## Mg6CuGa2 (P-62m, No. 189)
DFT (PBEsol) results
volume of the conventional unit cell (Z = 1): 169.0 Å³

## bcc Nb
DFT (PBEsol) results
volume of the conventional unit cell: 34.86 Å³
number of atoms in the cell: 2
volume per atom: 17.43 Å³

## ordered Cd0.25Zn0.75Se0.5S0.25Te0.25 (Cm, No. 8)
PET-MAD-S 1.6 (machine-learned potential) results
volume of the conventional unit cell (16 atoms): 395.9 Å³

## Rb2LiCrI6 (P-3m1, No. 164)
r2SCAN meta-GGA results
volume of the conventional unit cell: 392.5 Å³
number of formula units Z: 1

## SbSeS5 (P1, No. 1)
r2SCAN+rVV10 results
volume of the conventional unit cell (Z = 2): 396.2 Å³

## AgIn2AsS4 (Pmn21)
MACE-MPA-0 (machine-learned potential) results
remark: doubtful: it relaxed to a cell whose proportions differ from the given one's by over 8%
volume of the conventional unit cell (Z = 2): 379.9 Å³

## wurtzite InP
GFN1-xTB (tight binding) results
volume of the conventional unit cell: 106.8 Å³
number of atoms in the cell: 4
volume per atom: 26.70 Å³

## epsilon-Cu3Sn (Pmmn, No. 59)
DFT (PBEsol) results
volume of the conventional unit cell: 110.9 Å³
number of atoms in the cell: 8

## MgB36N36 (P-3m1, No. 164)
r2SCAN+rVV10 results
volume of the conventional unit cell (73 atoms): 811.8 Å³

## Sc7Pd2Te2 (Imm2, No. 44)
r2SCAN meta-GGA results
volume of the conventional unit cell (22 atoms): 495.4 Å³

## Sr3Cu3ZnH (R3m, No. 160)
r2SCAN meta-GGA results
volume of the conventional unit cell (hexagonal axes, Z = 3): 570.2 Å³

## PtS2 (P63mc, No. 186)
rev-vdW-DF2 results
volume of the conventional unit cell (Z = 2): 115.1 Å³

## Ti3S (Cmcm, No. 63)
r2SCAN meta-GGA results
volume of the conventional unit cell: 240.0 Å³
number of formula units Z: 4
volume per atom: 15.00 Å³

## SrMn2As2 (P-3m1, No. 164)
PBE0 results
volume of the conventional unit cell (Z = 1): 119.4 Å³

## MgCd3Se4 (P21/m)
r2SCAN meta-GGA results
volume of the conventional unit cell: 358.9 Å³
number of formula units Z: 2

## AgNi2Co3 (P4/mmm)
HSE06 hybrid DFT results
volume of the conventional unit cell: 75.87 Å³
number of atoms in the cell: 6
volume per atom: 12.65 Å³

## Y12Ni6Zn (Im-3, No. 204)
r2SCAN meta-GGA results
volume of the conventional unit cell: 906.3 Å³
number of atoms in the cell: 38

## Mg11InSe4S8 (P1, No. 1)
r2SCANh results
volume of the conventional unit cell (48 atoms): 1158 Å³

## VTaC2 (R-3m, No. 166)
DFT-LDA results
volume of the conventional unit cell (hexagonal axes, 12 atoms): 117.1 Å³

## Mn2CoS6 (C2/m, No. 12)
r2SCAN+rVV10 results
volume of the conventional unit cell: 314.1 Å³
number of atoms in the cell: 18

## hexagonal Li3P (P63/mmc, No. 194)
DFT (PBEsol) results
remark: doubtful
volume of the conventional unit cell (Z = 2): 114.7 Å³

## Sc2MoC2 (C2/c, No. 15)
MACE-MPA-0 (machine-learned potential) results
volume of the conventional unit cell (Z = 4): 276.0 Å³

## alpha-Sr2CrO4 (I4/mmm)
r2SCAN meta-GGA results
volume of the conventional unit cell (14 atoms): 180.0 Å³
volume per atom: 12.86 Å³

## SnAs2Se2Te2 (R3m, No. 160)
DFT-LDA results
volume of the conventional unit cell (hexagonal axes): 539.7 Å³
number of atoms in the cell: 21

## Cu2SiSeTe2 (Cmc21)
PBEsol+D3 results
volume of the conventional unit cell: 551.6 Å³
number of atoms in the cell: 24

## Be2ZnAs2 (P-3m1, No. 164)
r2SCAN meta-GGA results
volume of the conventional unit cell (5 atoms): 76.10 Å³

## IrSn4 (Ccce, No. 68)
PET-MAD-S 1.6 (machine-learned potential) results
volume of the conventional unit cell (20 atoms): 464.0 Å³

## Rb2TeO3 (P-3, No. 147)
r2SCAN meta-GGA results
volume of the conventional unit cell (Z = 2): 275.2 Å³

## V5Ir (Cmmm, No. 65)
MACE-MPA-0 (machine-learned potential) results
volume of the conventional unit cell: 162.7 Å³
number of formula units Z: 2

## ScGe3Te6 (P21/m, No. 11)
r2SCAN+rVV10 results
volume of the conventional unit cell: 583.8 Å³
number of atoms in the cell: 20
volume per atom: 29.19 Å³

## Ag2ZnSnS4 (I-42m, No. 121)
r2SCAN+D3(BJ)-ATM results
volume of the conventional unit cell: 362.0 Å³
number of formula units Z: 2

## Mg3Y2Cu2 (Cmmm, No. 65)
r2SCAN+rVV10 results
volume of the conventional unit cell (14 atoms): 309.4 Å³